## NiAs-type CrAs
DFT (PBEsol) results
unit cell volume (4 atoms): 61.26 Å³

## InGaAlP3 [P3m1, trigonal]
PBE+D3 results
unit cell volume: 268.2 Å³
number of formula units Z: 2

## K3Hg6Sn4F23 [C2/m, monoclinic]
DFT (r2SCAN) results
unit cell volume (Z = 2): 1297 Å³
volume per atom: 18.02 Å³

## LiMn2Cl6 [C2/c]
r2SCAN+U results
unit cell volume: 756.4 Å³
number of formula units Z: 4
volume per atom: 21.01 Å³

## V2WRe [P42/mmc]
DFT (r2SCAN) results
unit cell volume (8 atoms): 116.0 Å³
volume per atom: 14.50 Å³

## TiIrCo2Si4 [Pm, monoclinic]
DFT (PBEsol) results
unit cell volume: 98.55 Å³
number of atoms in the cell: 8

## In3PAsSb [P3m1]
DFT (PBEsol) results
unit cell volume: 175.9 Å³
number of atoms in the cell: 6
volume per atom: 29.31 Å³

## Mg2NbNi2As3 [Imm2, orthorhombic]
DFT (r2SCAN) results
unit cell volume: 264.8 Å³
number of atoms in the cell: 16

## LiAlO2 [I41/amd]
DFT (r2SCAN) results
unit cell volume: 123.6 Å³
number of formula units Z: 4
volume per atom: 7.722 Å³

## Mg3Lu4Al [P4/mmm]
DFT (r2SCAN) results
unit cell volume (Z = 1): 195.8 Å³
volume per atom: 24.48 Å³

## Tl5Ce2Br12 [C2/m, monoclinic]
r2SCAN+U results
unit cell volume: 1478 Å³
number of formula units Z: 2
volume per atom: 38.89 Å³

## szomolnokite (FeSO4·H2O) [C2/c]
optB86b-vdW results
unit cell volume: 362.9 Å³
number of formula units Z: 4